Computed values

layered LiRhO2 (R-3m, rhombohedral); DFT (r2SCAN); cell volume (hexagonal axes): 112.8 Å³; number of atoms in the cell: 12
indium monosulfide (R-3m, rhombohedral); r²SCAN+rVV10; unit-cell volume (hexagonal axes, Z = 6): 317.2 Å³
Sr4Ni4SbAs3N2 (P1, triclinic); DFT (PBEsol); volume of the conventional unit cell (Z = 1): 265.3 Å³
cubic Li3Bi (Fm-3m); DFT (PBEsol); unit cell volume: 293.5 Å³; number of formula units Z: 4